With DFT (r2SCAN), we obtain for β-dibarium titanate a self-trapping energy E_ST of a hole of 0.72 eV and a depth of the hole polaron level of 2.04 eV.
Calculations on Li3Cu(SO4)2·2H2O in #1 with DFT (r2SCAN) yield a self-trapping energy E_ST of a hole of 1.35 eV and a depth of the hole polaron level of 2.76 eV.